First-principles data

r²SCAN with HSE06 band edges run on ordered ZnTe0.5S0.5 (Cm), S_{Zn}, 2a site (0.23, 0, 0.75), most favorable growth conditions for the defect finished: midgap formation energy = 2.78 eV
hybrid DFT (HSE06) run on BrMoO4Sc (C2/m) finished: calculated smallest valence-to-conduction band separation at the same k-point = 3.66 eV, calculated band gap including spin-orbit coupling = 3.44 eV
PET-MAD-S 1.6 (machine-learned potential) run on CMgN2 (R-3m), +1% (11-20) biaxial strain finished: volume = 11.0 Å^3/atom
DFT (r2SCAN) run on calcite CaCO3 (R-3c), +2.25% biaxial strain in the (10-10) plane finished: lowest optical-branch frequency at the BZ center (negative for an imaginary mode) = 98.22 cm^-1, mean phonon thermal conductivity κph at a temperature of 300 K = 3.104 W/m-K, κph(300 K) perpendicular to the c axis = 3.106 W/m-K, κL,c(300 K) = 3.099 W/m-K, average lattice thermal conductivity of the isotopically pure crystal at 300 K = 3.121 W/m-K; vs lab value: unstrained CaCO3 (R-3c): thermal conductivity 4.64 W/(m K) (in the basal plane, 273 K); unstrained CaCO3 (calcite, R-3c): thermal conductivity 3.6 W/(m K) (average value), thermal conductivity 5.5 W/(m K) (along c, 273 K)
DFT (r2SCAN) run on In2PtSr2 (C2/m) finished: spectral extent of optical hyperbolicity = 0.00 eV, ⟨ε2^inter⟩ (800–2500 nm) = 29
r²SCAN+rVV10 run on C24H42As2Cl2Pt (P-1) finished: ΔE_hull = 136 meV atom⁻¹, E_coh = 4.30 eV per atom, crystallographic density Dx = 1.88 g/cm3, formation energy with SOC = -0.106 eV per atom
r²SCAN+U run on rhombohedral F3Fe (R-3c), T = 600 K finished: force from third-order IFCs as % of that from second-order IFCs at classical thermal displacements = 28, percent of heat-carrying phonon scattering due to four-phonon processes = 20, coherences' conductivity κC as a percentage of total lattice thermal conductivity = 20
DFT (r2SCAN) run on Pt2NiAg3 (C2/m) finished: lattice constant a = 9.519 Å, lattice parameter b = 2.779 Å, lattice parameter c = 7.690 Å, crystallographic density Dx = 13.99 g/cm3, average nearest-neighbour interatomic distance = 2.696 Å, cell angle beta (conventional cell) = 115.6 deg